Calculated properties

r²SCAN+rVV10 shifted to the HSE06 gap gives BaCaAsCl [R3m] a theoretical excess of the optical onset over the energy gap of 0.21 eV, an optical absorption edge at 10 μm⁻¹ (direct transitions only) of 2.42 eV, a 589 nm absorption coefficient due to k-conserving transitions of 2.1 per μm and an ideal PCE at 0.5 μm absorber thickness (direct transitions only) of 18.3 %.
r²SCAN+rVV10 shifted to the HSE06 gap gives Bi2AlS4Cl [C2/m] a theoretical excess of the optical onset over the energy gap of 0.34 eV, an optical absorption edge at 10 μm⁻¹ (direct transitions only) of 3.34 eV, a 589 nm absorption coefficient due to k-conserving transitions of 0.00 per μm and an ideal PCE at 0.5 μm absorber thickness (direct transitions only) of 7.0 %.
r²SCAN shifted to the HSE06 gap gives LaBePuN$_3$ [P-1, #2] a theoretical excess of the optical onset over the energy gap of 0.28 eV, an optical absorption edge at 10 μm⁻¹ (direct transitions only) of 1.85 eV, a 589 nm absorption coefficient due to k-conserving transitions of 18 per μm and an ideal PCE at 0.5 μm absorber thickness (direct transitions only) of 24.1 %.
r²SCAN shifted to the HSE06 gap predicts that NaBaMoN$_3$ [C2/c, #15] has a theoretical excess of the optical onset over the energy gap of 0.00 eV, an optical absorption edge at 10 μm⁻¹ (direct transitions only) of 2.45 eV and an ideal PCE at 0.5 μm absorber thickness (direct transitions only) of 21.1 %.